{"compound": "Ge4SeTe3", "space_group": "Pmc21", "method": "LDA+SOC", "remark": "doubtful", "average electron effective mass [m_0]": 0.35}
{"compound": "BeAs2", "space_group": "P21/c", "method": "r2SCAN", "average electron effective mass [m_0]": 0.45}
{"compound": "Bi14MoO24", "space_group": "P1", "method": "r2SCAN", "average electron effective mass [m_0]": 1.30}
{"compound": "Tl2UF8", "space_group": "I4/mmm", "method": "r2SCAN", "average electron effective mass [m_0]": 35.00}
{"compound": "HfTi2FeOs2Al6", "space_group": "Imm2", "method": "HISS", "average electron effective mass [m_0]": 0.37}
{"compound": "HgAlGaSe2Te2", "space_group": "C2", "method": "r2SCAN", "remark": "doubtful", "average electron effective mass [m_0]": 0.17}
{"compound": "Cs3La2NpS6", "space_group": "C2/m", "method": "r²SCAN+rVV10", "average electron effective mass [m_0]": 0.56}
{"compound": "KTlNbCl6", "space_group": "P-31c", "method": "r²SCAN+rVV10", "average electron effective mass [m_0]": 6.30}
{"compound": "Cs2PbZnO4", "space_group": "I-4", "method": "r2SCAN", "average electron effective mass [m_0]": 0.44}
{"compound": "cristobalite-type germanium dioxide", "space_group": "P41212", "method": "r2SCAN", "average electron effective mass [m_0]": 0.44}
{"compound": "3C-SiC", "space_group": "F-43m", "method": "r2SCAN", "average electron effective mass [m_0]": 0.30, "observed": "electron mass = 0.31 m_e (zincblende)"}
{"compound": "W2MoSe6", "space_group": "P-6m2", "system": "pressurized to 2 GPa", "method": "GFN1-xTB (tight binding)", "average electron effective mass [m_0]": 0.74}
{"compound": "C4H12N6O4S2", "space_group": "C2/c", "method": "r²SCAN+rVV10", "average electron effective mass [m_0]": 5.10}
{"compound": "Cs3In2Br9", "space_group": "P63/mmc", "method": "r²SCAN+rVV10", "average electron effective mass [m_0]": 0.75}
{"compound": "Ga2GeSe", "space_group": "I-42d", "method": "MS-PBEl", "average electron effective mass [m_0]": 0.03}
{"compound": "TlPb2YBr8", "space_group": "P2/m", "method": "r²SCAN+rVV10", "average electron effective mass [m_0]": 0.85}
{"compound": "KNaMg2Cl6", "space_group": "C2/c", "method": "r²SCAN+rVV10", "average electron effective mass [m_0]": 0.46}
{"compound": "K2IrO4", "space_group": "C2/m", "method": "r2SCAN", "average electron effective mass [m_0]": 4.40}
{"compound": "FrK4F5", "space_group": "C2/m", "method": "r2SCAN", "average electron effective mass [m_0]": 0.48}
{"compound": "CsNaPdH2", "space_group": "I4mm", "method": "r2SCAN", "average electron effective mass [m_0]": 0.40}
{"compound": "Tl3NpCl6", "space_group": "P21/c", "method": "r²SCAN+rVV10", "average electron effective mass [m_0]": 21.00}
{"compound": "antimony trifluoride (SbF3)", "space_group": "C2/m", "method": "r²SCAN+rVV10", "average electron effective mass [m_0]": 1.20}
{"compound": "Eu2(CN2)F2", "space_group": "P-3m1", "method": "r2SCAN", "average electron effective mass [m_0]": 0.94}
{"compound": "Pb2ZnS2Se", "space_group": "Cmc21", "system": "(001) biaxial strain, ε_∥ = -1.5%, ε_⊥ = 0", "method": "PBEsol", "average electron effective mass [m_0]": 0.35}